Simulation summary

At the DFT-r2SCAN level, CuBe2 (space group Fd-3m) shows a unit-cell volume of 211.4 Å³ and a number of formula units Z of 8.

According to DFT-r2SCAN, SrFe4Si2P2 (space group C2/m) has a unit-cell volume of 285.7 Å³, a number of formula units Z of 2 and a volume per atom of 15.87 Å³.

At the DFT-r2SCAN level, Si3Ge5 (space group P-43m) shows a unit-cell volume of 174.3 Å³, a number of formula units Z of 1 and a volume per atom of 21.79 Å³.

At the WC level, Ba2SbH (space group P4/nmm) shows a unit-cell volume of 247.6 Å³ and a number of atoms in the cell of 8.